1. MgAu4ZnAl2 (R-3m): r2SCAN permittivity at 633 nm (ε1) -22, permittivity at 633 nm (ε2) 25
2. tetragonal Cu3PSe4 (#121): r2SCAN + SOC (remark: The undoped crystal's own electrons and holes change the coefficient by 10 μV/K or more up to 10¹⁸ per cm³ at 300 K, up to 10¹⁹ at 600 K and up to 10²⁰ at 900 K, and the second set's often at heavier doping and lower temperature too. Those values, of which some even have their sign reversed, hang on the gap, and on giving electrons and holes the same relaxation time. r2SCAN usually makes a gap too narrow. HSE06 gives these bands a gap of 0.89 eV) undoped conductivity over relaxation time (a, 300 K) 0.021 ×10¹⁸ per Ω m s, undoped conductivity over relaxation time (a, 600 K) 0.70 ×10¹⁸ per Ω m s, undoped conductivity over relaxation time (a, 900 K) 3.0 ×10¹⁸ per Ω m s, undoped conductivity over relaxation time (c, 300 K) 0.019 ×10¹⁸ per Ω m s, undoped conductivity over relaxation time (c, 600 K) 0.62 ×10¹⁸ per Ω m s, undoped conductivity over relaxation time (c, 900 K) 2.4 ×10¹⁸ per Ω m s